Simulation summary

crystal & symmetry & system & functional & remark & result \\
\hline
Na5Gd4Si4O16F & #82 & at T = 300 K & r²SCAN & - & lattice thermal conductivity 1.4 W/(m K); isotopically pure lattice thermal conductivity 1.4 W/(m K); lattice thermal conductivity in 100 nm grains 1.2 W/(m K); lattice thermal diffusivity 0.54 mm²/s; isochoric heat capacity 2.50 MJ/(m³ K); heat capacity weighted anharmonic linewidth percent of frequency 4.2 \\
RbLiCuPO4 & P32 & - & r²SCAN & - & shear modulus 27 GPa; Young's modulus 69 GPa \\
SrRh4Ge6 & I-42m & - & r²SCAN & - & reflectance (450 nm) 51 %; reflectance (550 nm) 51 %; reflectance (633 nm) 49 %; reflectance (650 nm) 49 % \\
CdIn4As4Se & #160 & Ge substitutional on As (site 1 of 4), 1 of 16 replaced & HSE06 & doubtful: it includes the strain energy of another functional's geometry & substitution energy 1.75 eV \\
GaSb(110) on ilmenite-type CaSnO3(01-12) & - & - & r2SCAN+rVV10 with HSE06 band edges & - & valence offset (film less substrate) 3.58 eV; conduction offset (film less substrate) -0.607 eV \\
AlP(100)/SrWO4(001) interface & - & - & r2SCAN+rVV10 & - & work of separation 1.55 J/m²; shortest distance across 1.84 Å; interface dipole 1.49 eV \\
bismuth scandium molybdenum oxide BiSc2MoO8 & #65 & - & r²SCAN & - & states at Fermi level with spin-orbit coupling 0.14 per eV per atom \\
Ti3SiC2/ZnSe(001) Schottky contact & - & - & r²SCAN & - & interface energy -1.18 J/m² \\
BaGe2O5 & #64 & - & r²SCAN & - & electron Frohlich coupling 1.79; electron polaron binding 102 meV; electron polaron mass 0.45 m_e; mean longitudinal polar phonon 56 meV \\
C6H8N2O4 & #14 & - & HSE06 & - & computed least direct gap 4.74 eV; computed band gap with spin-orbit coupling 4.59 eV \\
Pd-Pt-Au-Cu compound PdPtAuCu2 & #8 & at 2.5 GPa & HSE06 & - & computed band gap 0.00 eV \\
amorphous Hf16.67Si16.67O66.67 & - & Cu interstitial defect, site-averaged & HSE06 & this method missed its lab check; a learned potential made the glass & vertical level above valence band (charge -1 to 0) 2.17 eV; vertical level below conduction band (charge -1 to 0) 3.77 eV \\
InAl3N4 & Cm & N vacancy, site 2a at 0.42 0 0.73 & DD-RSH-CAM & further charges may be stable & transition level above valence band (+3/+2) 0.06 eV; transition level below conduction band (+3/+2) 4.03 eV; transition level above valence band (+2/+1) 0.41 eV; transition level below conduction band (+2/+1) 3.68 eV; transition level above valence band (+1/0) 4.05 eV; transition level below conduction band (+1/0) 0.04 eV \\
Ag2GeSe2S & #36 & - & HSE06+SOC & - & undoped Seebeck coefficient (a, 600 K) -369 μV/K; undoped Seebeck coefficient (a, 900 K) -258 μV/K; undoped Seebeck coefficient (b, 600 K) -734 μV/K; undoped Seebeck coefficient (b, 900 K) -474 μV/K; undoped Seebeck coefficient (c, 600 K) -784 μV/K; undoped Seebeck coefficient (c, 900 K) -520 μV/K \\
Fe(BF4)2 & #12 & - & r2SCAN+U+rVV10 & - & field gradient Vzz (Fe) 17.4 ×10²¹ V/m²; field gradient's asymmetry (Fe) 0.17; field gradient Vzz (B) -0.78 ×10²¹ V/m²; field gradient's asymmetry (B) 0.36; quadrupole coupling size (B) 0.769 MHz; highest NQR line (B) 0.393 MHz \\
Hg2GeO4 & #70 & - & r2SCAN+rVV10 & - & vibrational free energy (50 K) 57 meV/atom; vibrational free energy (100 K) 53 meV/atom; vibrational free energy (200 K) 37 meV/atom; vibrational free energy (298 K) 12 meV/atom; vibrational free energy (600 K) -100 meV/atom; vibrational free energy (1000 K) -305 meV/atom \\
bavsiite (BaVSi2O7) & - & - & HSE06 & - & sizes of the largest moments within atomic spheres (V) 0.69 μB \\
lithium gallium silicide LiGaSi & #216 & p-type transport & r2SCAN+SOC & The undoped crystal's own electrons and holes change the coefficient by 10 μV/K or more up to 10¹⁹ per cm³ at 600 K and up to 10²⁰ at 900 K, and the second set's often at heavier doping and lower temperature too. Those values hang on the gap, and on giving electrons and holes the same relaxation time. r2SCAN usually makes a gap too narrow. HSE06 gives these bands a gap of 0.54 eV & Seebeck coefficient at 900 K (doping 1e+18 per cm³) 90 μV/K; Seebeck coefficient at 900 K (doping 1e+19 per cm³) 159 μV/K; Seebeck coefficient at 900 K (doping 1e+20 per cm³) 208 μV/K; Seebeck coefficient at 900 K (doping 1e+21 per cm³) 71 μV/K \\
Tb-Co-Ga compound Tb8CoGa3 & #186 & - & r²SCAN & - & electrons per atom (filled shells, Ga 4p) 2.5; band centre from the valence band top (filled shells, Ga 4p) -1.77 eV \\
magnesium titanium selenide MgTi2Se4 & #12 & - & HSE06 & - & computed band gap 0.79 eV \\
LuSnSbO6 & #149 & - & r²SCAN & - & field gradient Vzz (Sb) 4.03 ×10²¹ V/m²; field gradient's asymmetry (Sb) 0.00; quadrupole coupling size (Sb) 53.0 MHz; highest NQR line (Sb) 15.9 MHz; field gradient Vzz (O) -8.83 ×10²¹ V/m²; field gradient's asymmetry (O) 0.59 \\
ordered Cd0.5Zn0.5Te & #8 & Te antisite on the Cd site, 2a site at x = 0.24, y = 0, z = 0.74, growth conditions giving the lowest defect formation energy & r2SCAN+rVV10 with HSE06 band edges & further charges may be stable & formation energy with Fermi level in mid gap 1.32 eV \\
Ba3NiON2 & #123 & - & r²SCAN & - & vibrational free energy (50 K) 38 meV/atom; vibrational free energy (100 K) 33 meV/atom; vibrational free energy (200 K) 13 meV/atom; vibrational free energy (298 K) -18 meV/atom; vibrational free energy (600 K) -152 meV/atom; vibrational free energy (1000 K) -388 meV/atom \\
lithium manganese fluoride LiMnF4 & #14 & - & r2SCAN+U & - & isochoric specific heat at 298 K 0.893 J/(g K) \\
rubidium cobalt bromide Rb3Co2Br8 & #166 & - & r2SCAN+U+rVV10 & - & field gradient Vzz (Co) 0.34 ×10²¹ V/m²; field gradient's asymmetry (Co) 0.00; quadrupole coupling size (Co) 3.50 MHz; highest NQR line (Co) 0.749 MHz \\
lanthanum rhodium zinc germanide LaRhZnGe2 & #119 & - & r²SCAN & - & states at the Fermi level 0.46 per eV per atom \\
CsScNpSe5 & Cmcm & - & r2SCAN+rVV10 shifted to the HSE06 gap & - & computed onset above band gap 0.40 eV; onset of direct absorption at 10 per μm 2.06 eV; direct absorption at 589 nm 18 per μm; efficiency of an ideal solar cell 0.5 μm thick by direct absorption 21.2 % \\
Cs2HfS3 & Cmcm & - & r2SCAN+rVV10 & - & volume 32.8 Å³ per atom \\
AgAsSe & #164 & - & PET-MAD-S 1.6 (machine-learned potential) & without LO-TO splitting & top optical phonon 267 cm⁻¹ \\
Ni-Cu-Zn compound Ni2Cu2Zn & #12 & - & r²SCAN & - & volume 11.3 Å³ per atom \\
Y2Rh2Ir3B4 & Fmmm & - & r²SCAN & - & plasma frequency 3.14 eV; rms Fermi velocity 3.98 ×10⁵ m/s; resistivity times mean free path 21.7 ×10⁻¹⁶ Ω m²; lowest plasma frequency 2.70 eV; highest plasma frequency 3.77 eV; resistivity times mean free path along best axis 15.7 ×10⁻¹⁶ Ω m² \\
MgAl4As4Se & #160 & - & PBEsol & - & energy of formation -0.57 eV per atom \\